Calculated properties

- intermetallic LuNi$_{2}$Cd (Fm-3m): r²SCAN volume of the conventional unit cell 255.8 Å³, number of formula units Z 4